crystal; theory; volume of the conventional unit cell (3 atoms) [Å³]
AlB2-type ZrB₂; r²SCAN; 30.86